Calculated properties

Sc4CuAuC2 (P-6m2, no. 187)
functional: r2SCAN
formation enthalpy: -0.52 eV atom⁻¹